Formula & Space group & System & Theory & Remark & Result \\
\hline
ordered BaSe$_{0.8}$S$_{0.2}$ & Immm, No. 71 & point defect N$_\text{Se}$, Wyckoff site 4j, x = 0.5, y = 0, z = 0.1, optimal growth conditions for forming the defect & r²SCAN+rVV10 with HSE06 band edges & - & defect formation energy at mid-gap 1.71 eV \\
ZnSiP & C2/m & at 300 K & DFT (r2SCAN) & - & median mean free path of heat-carrying phonons 32 nm; thermal-conductivity-weighted median phonon group velocity 3.4 km s⁻¹; κ-weighted median phonon relaxation time 8.1 ps \\
antiperovskite potassium auride oxide & - & - & r²SCAN+rVV10 & - & rate of change of the band gap with pressure -46.4 meV/GPa; calculated V(dE_g/dV) 1.09 eV; calculated derivative of the smallest direct gap with respect to ln V 0.88 eV; bulk modulus (K) 23.5 GPa \\
strontium nitride hydride & R-3m, No. 166 & - & DFT (r2SCAN) & - & electron polaron coupling constant α 1.68; electron-polaron binding energy E$_{b}$ 125 meV; electron polaron effective mass 0.97 m0; average longitudinal optical (LO) phonon energy 73 meV \\
Ca2SnP & Cmcm & - & r²SCAN+rVV10 & - & D(E$_{F}$) 0.23 per eV per atom \\
NbPd7 & I4/mmm & - & DFT (r2SCAN) & - & niobium electric field gradient (V$_{zz}$) -1.20 ×10²¹ V/m²; quadrupole asymmetry parameter for niobium 0.00; Nb NQCC (absolute value) 9.26 MHz; highest ν$_{NQR}$(Nb) 1.54 MHz \\
Sc$_{2}$HfSe$_{4}$ (scandium hafnium selenide) & Cmmm, No. 65 & - & DFT (r2SCAN) & - & wavelength of the reflectance dip 640 nm; dip reflectance 10 % \\
BS2 & P21/c & - & r²SCAN+rVV10 and r²SCAN & - & hole Fröhlich coupling constant 0.327; polaron binding energy for holes 30 meV; average longitudinal optical (LO) phonon energy 94 meV \\
ordered Mg$_{0.5}$Cd$_{0.25}$Zn$_{0.25}$S & I-42m, No. 121 & hole transport & HSE06 with spin–orbit coupling & - & (PF/τ)_max (300 K) 21 ×10¹⁰ W/(m K² s); (PF/τ)_max (600 K) 55 ×10¹⁰ W/(m K² s); (PF/τ)_max (900 K) 81 ×10¹⁰ W/(m K² s) \\
K$_{3}$Sm$_{2}$AcTe$_{6}$ (potassium samarium actinium telluride) & C2/m, No. 12 & - & r²SCAN+rVV10 shifted to the HSE06 gap & 4f levels left out & calculated onset energy in excess of the band gap E$_{g}$ 0.65 eV; direct absorption onset at α = 10 μm⁻¹ 2.91 eV; α$_{direct}$ at λ = 589 nm 0.00 per μm; theoretical maximum power conversion efficiency of a 0.5 μm thick solar cell from direct absorption 6.2 % \\
eta-TiNi$_{3}$ & - & - & DFT (r2SCAN) & - & G (polycrystalline average) 108 GPa; isotropic modulus of elasticity E 277 GPa; isotropic Poisson's ratio 0.285; elastic tensor component C$_{11}$ 370 GPa; elastic tensor component C$_{12}$ 148 GPa; elastic tensor component C$_{13}$ 124 GPa \\
TaMoN2 & P-3m1 & (11-20) surface, 8.6 Å film & WC & - & density of states within about 0.2 eV of the Fermi energy 0.481 states/eV per atom \\
La$_{2}$NiPd$_{4}$As$_{3}$ (lanthanum nickel palladium arsenide) & P-4m2, No. 115 & - & DFT (r2SCAN) & - & volume per atom 19.1 Å3/atom \\
CrB-type ScGa & - & - & DFT (r2SCAN) & - & upper limit of the phonon spectrum 248 cm⁻¹; mean vibrational frequency 167 cm⁻¹; Debye temperature from the mean phonon frequency 320 K; largest phonon band gap 0 cm⁻¹; zero-point energy correction 31.0 meV atom⁻¹; constant-volume specific heat capacity at 298 K 0.411 kJ/(kg K) \\
A15 V$_{3}$Au & - & +0.8% (110) biaxial strain & DFT (PBEsol) & - & softest optical mode frequency at q = 0 (negative if unstable) 81.18 cm⁻¹ \\
manganese pyrovanadate & C2/c, No. 15 & - & PET-OMat-S (machine-learned potential) & - & softest optical mode frequency at q = 0 (negative if unstable) 72.07 cm⁻¹ \\